First-principles data

When ordered Hf0.5Zr0.5Fe2 [F-43m] is calculated with r²SCAN, the Hf 5d electron count per atom (filled states) is 3.1, the occupied Hf 5d band center relative to the Fermi level is -2.36 eV, the Zr 4d electron count per atom (filled states) is 3.2, the occupied Zr 4d band center relative to the Fermi level is -2.38 eV, the Fe 3d electron count per atom (filled states) is 6.7 and the occupied Fe 3d band center relative to the Fermi level is -2.54 eV.

We ran r²SCAN on Ca2Pt6GeAs [Pmmn] and found that its As 4s electron count per atom (filled states) is 1.6, its occupied As 4s band center relative to the Fermi level is -12.42 eV, its As 4p electron count per atom (filled states) is 3.6 and its occupied As 4p band center relative to the Fermi level is -4.91 eV.

When C24H36N2O6S2 [P-1] is calculated with r2SCAN+rVV10, the C 2p electron count per atom (filled states) is 2.9, the VBM-referenced center of mass of the occupied C 2p partial DOS is -4.81 eV, the H 1s electron count per atom (filled states) is 0.7, the VBM-referenced center of mass of the occupied H 1s partial DOS is -5.45 eV, the O 2p electron count per atom (filled states) is 4.9 and the VBM-referenced center of mass of the occupied O 2p partial DOS is -3.41 eV.

We ran r²SCAN on Ba3InZr2O9 [P-3m1] and found that its Zr 4d electron count per atom (filled states) is 1.9, its occupied Zr 4d band center relative to the Fermi level is -2.55 eV, its O 2p electron count per atom (filled states) is 5.1 and its occupied O 2p band center relative to the Fermi level is -1.49 eV.

We ran r2SCAN+rVV10 on TbH2Br [R-3m] and found that its Tb 5d electron count per atom (filled states) is 2.0, its VBM-referenced center of mass of the occupied Tb 5d partial DOS is -3.81 eV, its H 1s electron count per atom (filled states) is 1.2, its VBM-referenced center of mass of the occupied H 1s partial DOS is -3.91 eV, its Br 4p electron count per atom (filled states) is 5.3 and its VBM-referenced center of mass of the occupied Br 4p partial DOS is -3.53 eV.

When TaVGe4 [C2/m] is calculated with r²SCAN, the Ta 5d electron count per atom (filled states) is 4.2, the occupied Ta 5d band center relative to the Fermi level is -2.36 eV, the V 3d electron count per atom (filled states) is 4.1, the occupied V 3d band center relative to the Fermi level is -1.38 eV, the Ge 4s electron count per atom (filled states) is 1.4 and the occupied Ge 4s band center relative to the Fermi level is -8.31 eV.

When Nb4O5 [P42/nmc] is calculated with r²SCAN, the Nb 4d electron count per atom (filled states) is 3.3, the VBM-referenced center of mass of the occupied Nb 4d partial DOS is -3.23 eV, the O 2p electron count per atom (filled states) is 4.9 and the VBM-referenced center of mass of the occupied O 2p partial DOS is -5.82 eV.

When Ba2ZrSe4 [I4/mmm] is calculated with r2SCAN+rVV10, the Ba 5p electron count per atom (filled states) is 6.0, the VBM-referenced center of mass of the occupied Ba 5p partial DOS is -12.75 eV, the Zr 4d electron count per atom (filled states) is 2.8, the Se 4p electron count per atom (filled states) is 5.0 and the VBM-referenced center of mass of the occupied Se 4p partial DOS is -1.85 eV.

When BaIrGa3 [P-1] is calculated with r²SCAN, the Ga 4p electron count per atom (filled states) is 2.3 and the occupied Ga 4p band center relative to the Fermi level is -3.21 eV.

We ran r2SCAN+rVV10 on Cs2Rb2ZnBi2 [R-3m] and found that its Cs 5p electron count per atom (filled states) is 6.0, its VBM-referenced center of mass of the occupied Cs 5p partial DOS is -9.57 eV, its Rb 4p electron count per atom (filled states) is 6.0, its VBM-referenced center of mass of the occupied Rb 4p partial DOS is -12.22 eV, its Zn 3d electron count per atom (filled states) is 10 and its VBM-referenced center of mass of the occupied Zn 3d partial DOS is -6.91 eV.

We ran r2SCAN+U on LaBi3Ni4O12 [P1] and found that its La 5d electron count per atom (filled states) is 1.2, its VBM-referenced center of mass of the occupied La 5d partial DOS is -3.44 eV, its La 4f electron count per atom (filled states) is 0.2, its VBM-referenced center of mass of the occupied La 4f partial DOS is -2.27 eV, its Bi 6s electron count per atom (filled states) is 1.4 and its VBM-referenced center of mass of the occupied Bi 6s partial DOS is -9.06 eV.

We ran r²SCAN on MnAl [Pmma] and found that its Mn 3d electron count per atom (filled states) is 5.8, its occupied Mn 3d band center relative to the Fermi level is -2.48 eV, its Al 3p electron count per atom (filled states) is 2.5 and its occupied Al 3p band center relative to the Fermi level is -3.73 eV.

When LaZnSbO [R-3m] is calculated with r²SCAN, the La 5d electron count per atom (filled states) is 1.4, the VBM-referenced center of mass of the occupied La 5d partial DOS is -4.44 eV, the La 4f electron count per atom (filled states) is 0.2, the VBM-referenced center of mass of the occupied La 4f partial DOS is -3.44 eV, the Zn 3d electron count per atom (filled states) is 10 and the VBM-referenced center of mass of the occupied Zn 3d partial DOS is -7.81 eV.

We ran r2SCAN+rVV10 on Co(NH3)3(CN)3 [R-3] and found that its Co 3d electron count per atom (filled states) is 7.5, its VBM-referenced center of mass of the occupied Co 3d partial DOS is -1.28 eV, its C 2p electron count per atom (filled states) is 2.5, its VBM-referenced center of mass of the occupied C 2p partial DOS is -3.19 eV, its N 2p electron count per atom (filled states) is 4.0 and its VBM-referenced center of mass of the occupied N 2p partial DOS is -3.95 eV.

When Hf2Pd2Ga3 [C2/m] is calculated with r²SCAN, the Hf 5d electron count per atom (filled states) is 2.9, the occupied Hf 5d band center relative to the Fermi level is -2.46 eV, the Pd 4d electron count per atom (filled states) is 9.2, the occupied Pd 4d band center relative to the Fermi level is -3.82 eV, the Ga 4s electron count per atom (filled states) is 1.0 and the occupied Ga 4s band center relative to the Fermi level is -7.51 eV.

We ran r²SCAN on SmPd2Ge [Pnma] and found that its Sm 5d electron count per atom (filled states) is 2.0, its occupied Sm 5d band center relative to the Fermi level is -2.80 eV, its Pd 4d electron count per atom (filled states) is 9.3, its occupied Pd 4d band center relative to the Fermi level is -3.49 eV, its Ge 4s electron count per atom (filled states) is 1.4 and its occupied Ge 4s band center relative to the Fermi level is -9.36 eV.

We ran r²SCAN on TiMnFeSi [F-43m] and found that its Si 3p electron count per atom (filled states) is 3.1 and its occupied Si 3p band center relative to the Fermi level is -4.21 eV.

When ScPtP [Pnma] is calculated with r²SCAN, the Sc 3d electron count per atom (filled states) is 2.0, the occupied Sc 3d band center relative to the Fermi level is -3.13 eV, the Pt 5d electron count per atom (filled states) is 8.8, the occupied Pt 5d band center relative to the Fermi level is -4.39 eV, the P 3p electron count per atom (filled states) is 3.9 and the occupied P 3p band center relative to the Fermi level is -4.97 eV.

We ran r²SCAN on Ti4Ni3 [R-3] and found that its Ti 3d electron count per atom (filled states) is 3.0, its occupied Ti 3d band center relative to the Fermi level is -1.85 eV, its Ni 3d electron count per atom (filled states) is 8.8 and its occupied Ni 3d band center relative to the Fermi level is -2.45 eV.

We ran r²SCAN on LaMgFe2Al7 [Pbam] and found that its La 5d electron count per atom (filled states) is 2.5, its occupied La 5d band center relative to the Fermi level is -2.53 eV, its La 4f electron count per atom (filled states) is 0.2, its occupied La 4f band center relative to the Fermi level is -1.12 eV, its Fe 3d electron count per atom (filled states) is 7.1 and its occupied Fe 3d band center relative to the Fermi level is -1.94 eV.

When Ag2HgGeTeSe3 [Cm] is calculated with r2SCAN+rVV10, the Ag 4d electron count per atom (filled states) is 9.8, the occupied Ag 4d band center relative to the Fermi level is -3.81 eV, the Hg 5d electron count per atom (filled states) is 10, the occupied Hg 5d band center relative to the Fermi level is -7.13 eV, the Ge 4s electron count per atom (filled states) is 1.3 and the occupied Ge 4s band center relative to the Fermi level is -10.02 eV.

When Ba3(PO4)2 [R-3m] is calculated with r²SCAN, the Ba 5p electron count per atom (filled states) is 5.9, the VBM-referenced center of mass of the occupied Ba 5p partial DOS is -10.34 eV, the P 3p electron count per atom (filled states) is 1.0, the VBM-referenced center of mass of the occupied P 3p partial DOS is -4.51 eV, the O 2p electron count per atom (filled states) is 5.2 and the VBM-referenced center of mass of the occupied O 2p partial DOS is -2.24 eV.

When NiPdCuSb [F-43m] is calculated with r²SCAN, the Sb 5s electron count per atom (filled states) is 1.6, the occupied Sb 5s band center relative to the Fermi level is -10.83 eV, the Sb 5p electron count per atom (filled states) is 3.6 and the occupied Sb 5p band center relative to the Fermi level is -4.84 eV.

When CaCrO4 [I41/a] is calculated with r²SCAN, the Cr 3d electron count per atom (filled states) is 3.9, the VBM-referenced center of mass of the occupied Cr 3d partial DOS is -3.83 eV, the O 2p electron count per atom (filled states) is 4.8 and the VBM-referenced center of mass of the occupied O 2p partial DOS is -2.21 eV.